{"formula": "CaGdO2", "sg": "R-3m", "case": "interstitial Cl", "xc": "r2SCAN meta-GGA", "remark": "with one O atom pushed out of its site, with the framework broken", "binding energy of a single interstitial Cl atom [eV]": -0.18}
{"formula": "tetragonal Cs3I6U", "sg": "P42/m, No. 84", "xc": "r2SCAN+U", "ΔE_hull [meV atom⁻¹]": 0.0, "density [g/cm3]": 4.61}
{"formula": "1L-MoTeS/1L-BiOBr", "xc": "HSE06 with r2SCAN's spin-orbit shift", "theoretical bandgap of BiOBr [eV]": 3.08, "theoretical bandgap of MoTeS [eV]": 1.49}
{"formula": "orthorhombic Au6Ca3Ge4Mg", "sg": "Imm2, No. 44", "xc": "r2SCAN meta-GGA", "average QTAIM atomic volume of Ca [Å3]": 13.7, "average QTAIM atomic volume of Mg [Å3]": 5.9, "average QTAIM atomic volume of Au [Å3]": 25.2, "average QTAIM atomic volume of Ge [Å3]": 20.4}
{"formula": "triclinic AgF6Rh", "sg": "P-1, No. 2", "xc": "r2SCAN meta-GGA", "magnetic moment [μ_B/atom]": 0.25}
{"formula": "triclinic AgBaO8Se2", "sg": "P-1, No. 2", "xc": "r2SCAN meta-GGA", "antiferromagnetic transition temperature [K]": 2.6, "MFA critical temperature T_c [K]": 4.0, "paramagnetic Curie temperature θ_p [K]": -2.9, "magnon bandwidth W [meV]": 2.5, "maximum magnon velocity [km/s]": 1.4, "lowest spin-wave speed c_min [km/s]": 0.43}
{"formula": "Cs2MnVBr6", "sg": "Fm-3m", "xc": "r2SCAN+U+rVV10", "ΔE_hull [meV atom⁻¹]": 47, "density [g/cm3]": 4.63}
{"formula": "Pb3Sn3S2Se4", "sg": "P-3m1", "xc": "HSE06 hybrid DFT", "remark": "doubtful: it includes the strain energy of another functional's geometry", "formation energy per atom [eV per atom]": -0.48}